Formula, Symmetry, Functional, Remark, Result
CoPtF6, P-31c, HISS, -, total spin moment per formula unit 3.00 μB
FePt6Cu, P4/mmm, r²SCAN+SOC, -, net moment 4.44 μB/formula unit
orthorhombic lead bismuth oxyiodide, Cmcm, HSE06, -, magnetic moment per formula unit 0.00 μB
CuMn2(PO4)2, P-1, r²SCAN+U, -, magnetic moment 9.00 μB per formula unit
CaSrRu2O6, Fm-3m, PBEsol, another spin order may be lower, total spin moment per formula unit 3.30 μB
orthorhombic NiFeP, Pnma, r2SCAN, -, magnetic moment 0.00 μB/formula unit
orthorhombic VNiNa2F7, Imma, r²SCAN+U, -, total spin moment per formula unit 0.00 μB
monoclinic W2Fe2Ca3O12, Pm, r2SCAN, -, net magnetic moment 0.00 μB per formula unit
antiperovskite Ca3BiN, Pm-3m, HSE06, -, magnetic moment 0.00 μB per formula unit
hexagonal Cr3GdSi2, P6/mmm, r2SCAN, -, total magnetic moment 0.00 μB/formula unit
rhombohedral Pb2RuLiO6, R3, MS-B86bl, another spin order may be lower, net magnetic moment 1.32 μB per formula unit
monoclinic CrAgNaCl6, C2, r²SCAN+U, -, magnetic moment per formula unit 0.00 μB
orthorhombic VBeLiO4, Cmcm, r2SCAN, -, total magnetic moment 0.00 μB/formula unit
monoclinic Al2ZnSiN4, P2_1, r2SCAN, -, total magnetic moment 0.00 μB/formula unit
RbAs2Cl8, C2/m, r²SCAN+rVV10, -, magnetic moment 0.00 μB per formula unit
tetragonal Pt2Fe, I4/mmm, PBEsol, -, total spin moment per formula unit 3.60 μB